Calculated properties

compound, symmetry, theory, result
rhombohedral Fe9ZrHf2, "R-3m, #166", DFT (r2SCAN), "conventional cell volume (hexagonal axes, Z = 3) 502.6 Å³"
Pa15HfN16, Im-3m, DFT (r2SCAN), conventional cell volume 952.3 Å³; number of atoms in the cell 64